Calculated properties

[DFT-HSE06] cubic Co₅Se₈ (F4̄3m, cubic): theoretical electronic band gap = 0.00 eV
[r2SCAN+U] 2H-barium manganese trioxide (P6₃/mmc, hexagonal): Ba 5p PDOS per atom integrated over occupied states = 5.9, centroid of the occupied Ba 5p PDOS (E_VBM = 0) = -10.60 eV, Mn 3d PDOS per atom integrated over occupied states = 4.8, centroid of the occupied Mn 3d PDOS (E_VBM = 0) = -3.50 eV, O 2p PDOS per atom integrated over occupied states = 5.1, centroid of the occupied O 2p PDOS (E_VBM = 0) = -2.10 eV